Simulation summary

YbPdGa₂ (space group Cmcm)
functional: r2SCAN meta-GGA
interband contribution to ε2 at 0.5 eV: 95
interband contribution to ε2 at 0.75 eV: 58
interband contribution to ε2 at 1 eV: 29
interband contribution to ε2 at 1.25 eV: 24
interband contribution to ε2 at 1.5 eV: 21
interband contribution to ε2 at 2 eV: 16

Zr₂PtNiGe₄ (space group Pm), Sb incorporated on the Ge sublattice (Sb_Ge) (next to 2 Ni and 1 Pt), 1/16 substitution
functional: HSE06 hybrid DFT
remark: doubtful: it includes the strain energy of another functional's geometry
substitution energy: 0.32 eV

dorallcharite (TlFe₃(SO₄)₂(OH)₆)
functional: r2SCAN+U
crystal density: 4.00 g/cc
E_compound − E_competing phases: -13 meV/atom

YCuAl₄Ge₂ (space group R3̄m)
functional: r2SCAN meta-GGA
enthalpy of formation: -0.42 eV atom⁻¹

CsSmZnTe3 (space group Cmcm), (010) surface, ending in Cs over 2 Te, from the bulk band edges
functional: r2SCAN+rVV10
remark: 4f levels left out
conduction band minimum below the vacuum level: 1.31 eV

Ag₃GeP₇ (space group P2₁/m), absolute temperature 300 K
functional: r2SCAN meta-GGA
κ_lat (a axis): 2.4 W/(m K)
κ_lat (b axis): 2.3 W/(m K)
κph ∥ c: 2.0 W/(m K)

Sr₂MnTe₃ (space group Pnma)
functional: r2SCAN meta-GGA
T_ord (mean field): 148 K
Curie–Weiss temperature: -184 K
spin wave (SW) bandwidth WSW: 17 meV

Co₂ZnAl (space group Fm3̄m)
functional: r2SCAN meta-GGA
mean atoms-in-molecules (AIM) basin volume for Co: 14.7 Å^3
mean atoms-in-molecules (AIM) basin volume for Zn: 11.0 Å^3
mean atoms-in-molecules (AIM) basin volume for Al: 5.6 Å^3

tetragonal AgLaOS(001)/cubic InAs(100)
functional: r2SCAN+rVV10 with HSE06 band edges
VBM of AgLaOS relative to InAs: -0.44 eV
CBM of AgLaOS relative to InAs: 1.66 eV

P63mc GaN(11-20) on R-3c Ga2O3(01-12)
functional: r2SCAN+rVV10
ideal work of separation: 3.05 J/m2
shortest interatomic distance across the interface: 1.91 angstrom
interface dipole barrier: -0.0561 eV

tetragonal HfO₂(101)/cubic Rb₂TeCl₆(111)
functional: r2SCAN+rVV10 with HSE06 band edges
VBM of HfO₂ relative to Rb₂TeCl₆: -0.328 eV
CBM of HfO₂ relative to Rb₂TeCl₆: 2.90 eV

Li₃Y(BO₃)₂ (space group P2₁/c)
functional: r2SCAN meta-GGA
electron effective mass for density of states calculations: 0.66 mₑ
effective DOS Nc (T = 300 K): 1.3e+19 cm⁻³
ΔE to next CB: 0.62 eV
effective mass of a hole (m*h): 4.2 mₑ
density of states effective mass of holes: 4.3 mₑ
NV (300 K): 2.3e+20 cm⁻³

RbCd(CO₃)F (space group P6̄m2), hole transport
functional: r2SCAN + spin-orbit coupling
remark: The holes are so heavy that they may hop rather than move in bands, which the calculation assumes
thermoelectric power at 300 K and a carrier density of 1e+18 cm⁻³: 779 uV/K
thermoelectric power at 300 K and a carrier density of 1e+19 cm⁻³: 581 uV/K
thermoelectric power at 300 K and a carrier density of 1e+20 cm⁻³: 383 uV/K
thermoelectric power at 300 K and a carrier density of 1e+21 cm⁻³: 196 uV/K

ZnBe2Te3 (space group P31)
functional: r2SCAN+rVV10
net spin moment: 0.00 μ_B/atom

Y₃Ta₂N₆ (space group I4/mmm)
functional: r2SCAN meta-GGA
relative change in cell parameter a (%) for a relative volume change of 1%: 0.31
Δc/c0 in percent at a ΔV/V0 of 1%: 0.39

NdCrS3 (space group Pnma)
functional: r2SCAN meta-GGA
mean on-site force constant Φii of Nd: 117 N/m
mean on-site force constant Φii of Cr: 175 N/m
mean on-site force constant Φii of S: 128 N/m